r2SCAN + spin-orbit coupling predicts that AsCrTe (No. 198) has a Cr orbital moment for magnetization along the a axis of -0.012 Bohr magnetons.

r2SCAN + spin-orbit coupling predicts that CrNi2 (I4/mmm) has an orbital moment of Ni for c-axis magnetisation of 0.022 Bohr magnetons and an orbital moment μ_L of Ni with magnetisation parallel to [1 −1 0] of 0.018 Bohr magnetons.

r2SCAN + spin-orbit coupling predicts that FePtRhTi (No. 119) has an orbital moment of Ti for c-axis magnetisation of -0.003 Bohr magnetons and an orbital moment of Pt for c-axis magnetisation of 0.033 Bohr magnetons.

r2SCAN + spin-orbit coupling gives Co9NiW2 (No. 123) an orbital moment of Ni for c-axis magnetisation of 0.049 Bohr magnetons and a Ni orbital moment for magnetization along the a axis of 0.049 Bohr magnetons.